Ca3RhO6 in R-3, #148 was studied in DFT (r2SCAN), where its first moment of the normalized calcium partial phonon density of states equals 227 cm-1, its first moment of the normalized rhodium partial phonon density of states equals 263 cm-1 and its first moment of the normalized oxygen partial phonon density of states equals 401 cm-1.
HgAs2S4 in C2, #5 was studied in DFT (r2SCAN), where its V/N equals 26.0 A^3/atom.
The (110) surface of chalcopyrite silver thiogallate (film thickness 12.0 Å) was studied in HSE06@PBE, where its valence band maximum below the vacuum level equals 6.76 eV.
Within DFT (r2SCAN), SrLa4Pd4 in I4/m, #87 is found to have a bulk modulus B of 42 GPa.
Ga2Al2As3Sb in C2 (-1% biaxial strain in the (001) plane) was studied in DFT (r2SCAN), where its V/N equals 24.0 A^3/atom.
SrZnIrO5 in C2/c, #15 was studied in DFT (r2SCAN) (remark: elastically unstable), where its elastic modulus c46 equals 54.6 GPa.
Within DFT (r2SCAN), the (001) surface of UCoAs2 in P4/nmm, #129 (top layer 2 As, then U) is found to have a workfunction of 5.26 eV.
Substitutional Rh on the Si site (Rh_Si) (6-fold site) in Pt2Si3 in P6_3/mmc, #194 (4.17% Rh doping) was studied in r2SCAN+SOC, where its DOS within ~0.4 eV of E_F equals 0.273 states/eV per atom.
An interstitial Mo atom (Mo_i) in Si2(CN2)N2 in Aea2, #41 was studied in hybrid DFT (HSE06), where its (+3/+2) defect level above the top of the valence band equals 0.47 eV, its (+3/+2) defect level below the bottom of the conduction band equals 5.33 eV, its (+2/+1) defect level above the top of the valence band equals 1.39 eV, its (+2/+1) defect level below the bottom of the conduction band equals 4.40 eV, its (+1/0) defect level above the top of the valence band equals 2.17 eV and its donor ionization energy (+1/0) equals 3.62 eV.
C8H10N4OS2 in P21 was studied in r2SCAN+rVV10, where its elastic modulus c44 equals 2.6 GPa, its elastic modulus c55 equals 4.0 GPa, its elastic modulus c66 equals 6.0 GPa, its elastic modulus c15 equals -0.7 GPa, its elastic modulus c25 equals -1.6 GPa and its elastic modulus c35 equals -2.6 GPa.
NbRhPtPd in I-4m2, #119 (same cell size and shape as NbRhPtCu) was studied in DFT (PBEsol), where its calculated electronic band gap equals 0.00 eV.
Mg6HfS8 in Fm-3m, #225 was studied in DFT (r2SCAN), where its E_hull equals 10 meV atom⁻¹, its cohesive energy per atom equals 4.38 eV atom⁻¹, its crystal density equals 3.40 g cm⁻³ and its ΔH_f (incl. SOC) equals -1.692 eV atom⁻¹.
Within DFT (r2SCAN), SrZn(SeO3)2 in P2_1/c, #14 is found to have an elastic modulus c44 of 19.4 GPa, an elastic modulus c55 of 19.0 GPa, an elastic modulus c66 of 25.5 GPa, an elastic modulus c15 of -4.2 GPa, an elastic modulus c25 of -2.5 GPa and an elastic modulus c35 of -15.5 GPa.
Within a model fitted to full electron-phonon transport (PBEsol, on bands fitted to HSE06's, with spin-orbit coupling), SiAs4S4 in I-4, #82 (carriers: holes) is found to have a maximum p-type power factor (direction-averaged, from a model fitted to full matrix elements) of 7.2 μW/(cm K²).
Within DFT (r2SCAN), Sc3Mo2Si3 in P63/mcm is found to have a plasma energy of 2.10 eV, a v_F,rms of 2.49 ×10⁵ m/s, a ρ_0 × λ of 35.4 ×10⁻¹⁶ Ω m², a smallest principal plasma frequency of 1.92 eV, a maximum plasma frequency of 2.43 eV and a ρλ along the most favorable axis of 28.9 ×10⁻¹⁶ Ω m².
Within r2SCAN+rVV10, a statistically disordered mixed crystal of Rh0.125Cd0.875Se in P6_3mc, #186 is found to have a mixing energy per atom (ΔE_mix) of 73.6 meV atom⁻¹, an interaction parameter Ω of 1.346 eV per shared site, a total spin moment per atom of 0.09 μ_B/atom, a crystal density of 5.79 g cm⁻³ and a volume expansion relative to Vegard's rule of 0.2 %.
Within hybrid DFT (HSE06), C21H14O5 in P-1, #2 is found to have a calculated smallest direct band-gap energy E_g,dir of 3.21 eV and a calculated fundamental gap including spin–orbit effects of 3.07 eV.
Within DFT (r2SCAN), CrMnRuSb in F-43m is found to have a spectral position of the reflectivity minimum of 420 nm and a minimum reflectance of the dip of 43 %.
Within HSEsol, HgBe3Te4 in I-42m is found to have a calculated electronic band gap of 1.89 eV.
Within DFT (r2SCAN), YAlSe3 in Pm, #6 is found to have a powder d_eff of 4.42 pm/V, a d_max for E(2ω) ∥ E(ω) of 7.58 pm/V and a Miller's ratio of 0.048 pm/V.
An O vacancy (V_O) in matlockite-type bismuth chloride oxide was studied in r2SCAN+rVV10 with HSE06 band edges (remark: further charges may be stable), where its zero-phonon transition energy for hole capture by the q = 0 defect equals 2.34 eV, its d_FC (hole capture, initial charge state 0) equals 0.80 eV, its average vibrational quantum for hole capture by a center of charge 0 equals 26 meV, its lower bound on the HR factor for hole capture at charge 0 equals 31.5, its ΔE_b (classical, nonradiative hole capture, q = 0) equals 0.73 eV and its peak photon energy emitted if hole capture by the 0 charge state is radiative equals 1.54 eV.
Within DFT (r2SCAN), the (100) surface of Sr2GaNbO6 in I4/m is found to have a γ_surf of 1.30 J/m2.
NbRuFeIn in F-43m, #216 ((001) plane strained biaxially by +1.5%) was studied in LAK, where its energy relative to the unstrained structure equals 7.011 meV atom⁻¹ and its direction-averaged in-plane stress σ_ip (positive for tension) equals 4.769 GPa.
The (11-20) surface of In4GaAs3Sb2 in R3m, #160 (film thickness 8.7 Å) was studied in DFT-LDA (remark: doubtful: it includes the strain energy of another functional's geometry), where its γ_surf equals 0.51 J/m2.
Within DFT (r2SCAN), Sc4Ru7Ge6 in Im-3m, #229 is found to have a first moment of the normalized scandium partial phonon density of states of 174 cm-1, a first moment of the normalized ruthenium partial phonon density of states of 164 cm-1 and a first moment of the normalized germanium partial phonon density of states of 188 cm-1.
Within DFT (r2SCAN), Ti3Ni4Bi4 in I-42m, #121 is found to have an electronic part of the relative permittivity (ε_el) of 23.2, an ionic permittivity of 5.70, a refractive index of 4.82, a birefringence of 0.080, a reflectance in the transparent region below the gap of 0.431 and an α_e of 45.3 Å³ per formula unit.
Within DFT (r2SCAN), the vacancy–vacancy complex (V_Ca–V_Ca) in alpha-calcium fluoride (remark: the host may rearrange around v_Ca–v_Ca(0); the host may rearrange around v_Ca(0)) is found to have a binding energy E_b (V_Ca^0 + V_Ca^0 ⇌ (V_Ca–V_Ca)^0, > 0 is attractive) of 1.17 eV.
HgZn4S2Te3 in Cm, #8 ((001) plane strained biaxially by -1.5%) was studied in Stillinger-Weber (force field), where its V/N equals 25.4 A^3/atom.
Within DFT (r2SCAN), V2GaN MAX phase is found to have a largest local moment of 0.81 μ_B, a spontaneous magnetization of 0.00 T, a Fermi-level spin polarization magnitude of 0.00 % and an energy gain of the FM state over the most stable alternative spin configuration of -10.4 meV per magnetic atom.
beryllium diphosphide in P4_12_12, #92 was studied in r2SCAN+SOC, where its intrinsic S at T = 900 K (DOS scattering model) equals -167 μV K⁻¹.
Within SevenNet-0+D3(BJ) (machine-learned potential), GaAlSTeSe in P1, #1 ((100) plane strained biaxially by -0.5%) is found to have an energy relative to the unstrained structure of 0.310 meV atom⁻¹ and a direction-averaged in-plane stress σ_ip (positive for tension) of -0.404 GPa.
Rb3Pm3ThSe8 in R-3m, #166 was studied in hybrid DFT (HSE06) (remark: 4f levels left out), where its calculated smallest direct band-gap energy E_g,dir equals 2.75 eV, its calculated fundamental gap including spin–orbit effects equals 2.60 eV and its calculated SOC-corrected minimum direct gap equals 2.60 eV.